Computed values

[PBEsol] CoGe (Pm-3m, no. 221): conventional cell volume = 23.94 Å³, number of formula units Z = 1
[r2SCAN] In2Al5P3Sb4 (R3m): conventional cell volume (hexagonal axes) = 1132 Å³, number of formula units Z = 3